compound	symmetry	method	spin splitting between the valence band edges [eV]	fully spin-polarised energy range at the bottom of the conduction band [eV]
V3O5F	Amm2	r²SCAN+U	1.70	1.07
K2SrNiN6O12	Fm-3	r²SCAN+U	0.98	0.09
chromium niobium molybdenum oxide CrNbMoO6	C2/c	r²SCAN+U	1.70	0.70
cesium actinium neptunium selenide Cs2AcNpSe4	P2/m	r²SCAN+rVV10	1.61	0.22
rubidium actinium protactinium sulfide Rb2Ac2PaS6	C2/m	r²SCAN+rVV10	2.26	0.11
Yb2Ti2O7	Fd-3m	r2SCAN	0.22	2.29
barium indium chromium fluoride BaInCrF6	P3m1	r²SCAN+U	0.10	0.83
titanium oxide Ti5O8	P1	r²SCAN+U	0.22	0.12